DFT-r2SCAN gives Nb18P3O50 (P1) a partial DOS of Nb 4d states at E$_{F}$ per eV and Nb atom of 0.47, a partial DOS of P 3p states at E$_{F}$ per eV and P atom of 0.006 and a partial DOS of O 2p states at E$_{F}$ per eV and O atom of 0.009. r²SCAN+rVV10 with HSE06 band edges predicts that a Nb substitutional on Mo in ordered W$_{0.5}$Mo$_{0.5}$S$_{2}$ (No. 164) has a charge-state transition level (0/1-) referenced to the VBM of 0.10 eV and a charge-state transition level (0/1-) under the CBM of 1.25 eV.